PbCd2ZnF8 (P2/m)
functional: r²SCAN
formation energy from the elements: -2.47 eV/atom

BaMn2Sn2 (I4/mmm)
functional: r²SCAN
formation energy from the elements: -0.45 eV/atom

MoPtNi2 (I4/mmm)
functional: HSE06
formation energy from the elements: -0.04 eV/atom

Tb2Te3 (Fddd)
functional: r2SCAN+rVV10
formation energy from the elements: -1.68 eV/atom

Pb3O4 (P4_2/mbc)
functional: r2SCAN+D4
formation energy from the elements: -1.20 eV/atom
experimental value: formation enthalpy -172.4 kcal/mol (291 K)

WRe3ON7H4 (Pm)
functional: r²SCAN
formation energy from the elements: -0.47 eV/atom

LiV3O4 (P4_122)
functional: r2SCAN+U
formation energy from the elements: -2.32 eV/atom

BaHo2ZnO5 (Pnma)
functional: revPBE+D3
formation energy from the elements: -2.91 eV/atom